orthorhombic Li5Sc2TaSb16O32 (C222) / HSE06 hybrid DFT / calculated VBM–CBM gap 2.89 eV
triclinic C18H26Cl2N2 (P-1) / HSE06 hybrid DFT / calculated VBM–CBM gap 3.37 eV
cubic AuZn7 (Fm-3m) / r2SCAN meta-GGA / 450 nm reflectance 84 % / 550 nm reflectance 89 % / 633 nm reflectance 91 % / 650 nm reflectance 91 %
orthorhombic CaSc2O4 (Pnma), +3.6% [100]/[010] shear strain / MN12-SX / calculated VBM–CBM gap 5.47 eV